Computed values

crystal  symmetry  method  remark  result
monoclinic V2In2O7  C2/m  r2SCAN+rVV10  -  total magnetic moment 0.00 μB/formula unit
cristobalite-type BPO4  I-4  PBE0  -  total spin moment per formula unit 0.00 μB
orthorhombic copper germanate  -  r2SCAN+rVV10  not the ground state  net magnetic moment 1.0 μB/formula unit
triclinic V7Li3O10  P1  r2SCAN+U  -  total magnetic moment per formula unit 2.0 μB
trigonal Rb2OTe  P31m  r2SCAN  -  total spin moment 0.00 μB/formula unit
B2 cobalt aluminide  Pm-3m  revPBE+D3  -  magnetic moment per formula unit 0.00 μB
monoclinic MnCo4SbO8  C2/m  r2SCAN  another spin order may be lower  total magnetic moment per formula unit 4.00 μB
MnFe3Co  I4mm  TASK  another spin order may be lower  magnetic moment per formula unit 13.01 μB
cubic NaK3At4  Pm-3m  r2SCAN  -  net magnetic moment 0.00 μB/formula unit
orthorhombic Mn2Ca5O7  Immm  r2SCAN+U  -  total magnetic moment 0.00 μB/formula unit
tetragonal SrGe2P2  P4_2mc  r2SCAN+rVV10  -  magnetic moment 0.00 μB/formula unit
Ra2HfO4  I4/mmm  HSE06  -  total magnetic moment per formula unit 0.00 μB